Calculated properties

With r²SCAN shifted to the HSE06 gap, we obtain for Ba2Be2O(BO3)2 in P-6c2 a refractive index at 589 nm (across c) of 1.74 and a refractive index at 589 nm (along c) of 1.70.